Calculated properties

When La5Ag5Zn2 in C2/m is calculated with r2SCAN meta-GGA, the plasma frequency is 2.47 eV, the RMS Fermi velocity is 2.68 ×10⁵ m/s, the ρλ is 23.7 ×10⁻¹⁶ Ω m², the min. plasma freq. is 1.90 eV, the ωp,max is 3.05 eV and the resistivity × MFP along the best axis is 17.2 ×10⁻¹⁶ Ω m².
When the neutral I vacancy in InCsI2 in P21/m, #11 (I-rich chemical potentials) is calculated with r²SCAN+rVV10, the ΔEf is 2.65 eV.
When AlMo3W3Ta in R3, #146 is calculated with r2SCAN meta-GGA, the electronic DOS in a window of about ±0.2 eV centered on the Fermi energy is 0.754 states/eV per atom.
We ran r2SCAN meta-GGA on a neutral Cu interstitial in CdZn5SeTe5 in P3m1 (36-atom cell) and found that its greatest distance moved by any host atom is 0.206 Å.